| crystal | symmetry | theory | remark | result |
|---|---|---|---|---|
| AcMg₃N₃ | P6₃/mmc, no. 194 | r²SCAN | - | unit cell volume (Z = 2) 210.1 Å³ |
| InAl₇N₈ | Cmmm, no. 65 | GGA-PBEsol | - | unit cell volume 283.8 Å³; number of atoms in the cell 32 |
| LaFeCo2 | R-3m | SevenNet-0 (machine-learned potential) | - | unit cell volume (hexagonal axes) 212.3 Å³; number of atoms in the cell 12 |
| Mg2ScSn | P4/mmm | HISS | - | unit cell volume (Z = 1) 86.49 Å³ |
| InScO₃ | C2/m, no. 12 | PET-OMAD-S (machine-learned potential) | - | unit cell volume (20 atoms) 251.3 Å³ |
| Y₂ThURu₄ | I4̄2m, no. 121 | GGA-PBE | - | unit cell volume 325.9 Å³; number of formula units Z 2 |
| NaBaSi2O6 | Fm-3m | r²SCAN | - | unit cell volume (40 atoms) 397.6 Å³ |
| Mg4RhPd | P4/mmm | HSE06 | - | unit cell volume (6 atoms) 104.9 Å³; volume per atom 17.49 Å³ |
| Nb2GaC | R3m | MACE-MPA-0 (machine-learned potential) | - | unit cell volume (hexagonal axes, Z = 3) 177.3 Å³ |
| rubidium hydroxide (RbOH) | P2₁2₁2₁, no. 19 | r²SCAN | - | unit cell volume 189.0 Å³; number of formula units Z 4 |
| ZrNbSi₂ | Immm, no. 71 | GGA-PBE | - | unit cell volume (Z = 2) 136.2 Å³; volume per atom 17.02 Å³ |
| LaSi₂Sb | P4/mmm, no. 123 | HSE06 | - | unit cell volume 89.35 Å³; number of atoms in the cell 4 |
| MgScTi2N | P4/mmm | MS-PBEl | - | unit cell volume 80.03 Å³; number of atoms in the cell 5 |
| zinc-blende boron nitride | - | r²SCAN+rVV10 | - | unit cell volume 46.96 Å³; number of formula units Z 4 |
| V3Sb2 | R-3m | PET-MAD-S 1.6 (machine-learned potential) | - | unit cell volume (hexagonal axes) 533.1 Å³; number of formula units Z 6; volume per atom 17.77 Å³ |
| TaVMn | Imma, no. 74 | r²SCAN | - | unit cell volume (Z = 4) 166.5 Å³ |
| Li2Y2SiS6 | Cc | r²SCAN+SOC | - | unit cell volume (Z = 4) 973.9 Å³ |
| Mg7Ag12Ga | R3m | r²SCAN | - | unit cell volume (hexagonal axes) 1054 Å³; number of formula units Z 3 |
| Sn₃C₂Ge | Cmc2₁, no. 36 | GGA-PBE | - | unit cell volume 492.3 Å³; number of atoms in the cell 24 |
| trigonal Se | P3221 | GGA-PBE | doubtful | unit cell volume 88.91 Å³; number of atoms in the cell 3 |
| TiAs2O6F2 | P-3m1 | HSE06+D3 | - | unit cell volume (11 atoms) 156.8 Å³ |
| magnesium sulfate (MgSO₄) | I4̄, no. 82 | HSE06 | - | unit cell volume (12 atoms) 210.8 Å³ |
| SrHgSiS₄ | I4̄, no. 82 | r²SCAN | - | unit cell volume 337.4 Å³; number of formula units Z 2 |
| Y₂ScInN₄ | Pmmm, no. 47 | GGA-PBE | - | unit cell volume 108.9 Å³; number of formula units Z 1 |